Calculated properties

When glassy Nb0.58Si0.35Ti0.07O2.29 is calculated with r2SCAN+rVV10 (remark: a learned potential made the glass; this method failed its lab check; its conductivities tend to be low), the Allen-Feldman thermal conductivity (100 K) is 0.377 W/(m K), the Allen-Feldman thermal conductivity (150 K) is 0.507 W/(m K), the Allen-Feldman thermal conductivity (200 K) is 0.598 W/(m K), the Allen-Feldman thermal conductivity (250 K) is 0.666 W/(m K), the Allen-Feldman thermal conductivity (400 K) is 0.788 W/(m K) and the Allen-Feldman thermal conductivity (500 K) is 0.831 W/(m K).